{"compound": "WRePt", "space_group": "#187", "system": "wavelength: 633, thickness: 10", "method": "PBEsol", "average C_abs/V of a small sphere in water (λ = 700–1350 nm) [μm² per μm³]": 3.3, "mean imaginary relative permittivity ε″ due to interband transitions in the 800–2500 nm range": 58.4}
{"compound": "YSb2Te", "space_group": "#63", "method": "r²SCAN", "average C_abs/V of a small sphere in water (λ = 700–1350 nm) [μm² per μm³]": 4.5, "average C_abs/V of a small sphere in water (λ = 400–700 nm) [μm² per μm³]": 13.1}
{"compound": "Sc2Ru6C", "space_group": "Fm-3m", "system": "wavelength: 633, thickness: 10", "method": "r²SCAN", "average C_abs/V of a small sphere in water (λ = 700–1350 nm) [μm² per μm³]": 3.8, "mean imaginary relative permittivity ε″ due to interband transitions in the 800–2500 nm range": 60.1}
{"compound": "pyrite-type RhTe2", "method": "r²SCAN", "average C_abs/V of a small sphere in water (λ = 700–1350 nm) [μm² per μm³]": 7.0, "average C_abs/V of a small sphere in water (λ = 400–700 nm) [μm² per μm³]": 9.5}
{"compound": "LiThCu4", "space_group": "F-43m", "system": "wavelength: 633, thickness: 10", "method": "PBE", "average C_abs/V of a small sphere in water (λ = 700–1350 nm) [μm² per μm³]": 4.5, "mean imaginary relative permittivity ε″ due to interband transitions in the 800–2500 nm range": 48.5}
{"compound": "CrB-type ScSi", "method": "r²SCAN", "average C_abs/V of a small sphere in water (λ = 700–1350 nm) [μm² per μm³]": 7.7, "average C_abs/V of a small sphere in water (λ = 400–700 nm) [μm² per μm³]": 12.8}
{"compound": "Nb4WRe2Ru", "space_group": "#139", "method": "r²SCAN", "average C_abs/V of a small sphere in water (λ = 700–1350 nm) [μm² per μm³]": 2.5, "average C_abs/V of a small sphere in water (λ = 400–700 nm) [μm² per μm³]": 9.3}
{"compound": "PdNb2S6", "space_group": "C2/m", "method": "r2SCAN+rVV10", "average C_abs/V of a small sphere in water (λ = 700–1350 nm) [μm² per μm³]": 3.8, "average C_abs/V of a small sphere in water (λ = 400–700 nm) [μm² per μm³]": 7.6}